Computed values

r2SCAN+U run on orthorhombic CoNa3O4 (Pmn21, No. 31) finished: calculated band gap = 0.91 eV
r2SCAN+rVV10 run on K3Sr3AlP4 (P63mc) finished: calculated band gap = 1.35 eV
WC run on tetragonal SbScY (P4/nmm, No. 129) finished: calculated band gap = 0.00 eV
HSE06, corrected for spin-orbit coupling run on tetragonal CdI6Tl4 (P4/mnc, No. 128) finished: calculated band gap = 2.49 eV [measured: band gap 2.8 eV]
HSE06 run on orthorhombic GaHfZn (Imma, No. 74) finished: calculated band gap = 0.00 eV
r2SCAN run on orthorhombic Co2Ga5Sr (Immm, No. 71) finished: calculated band gap = 0.00 eV
PBEsol run on orthorhombic Br3PbRb (Pnma, No. 62) finished: calculated band gap = 2.68 eV
r2SCAN run on monoclinic Ag4Ba3Zn2 (C2/m, No. 12) finished: calculated band gap = 0.00 eV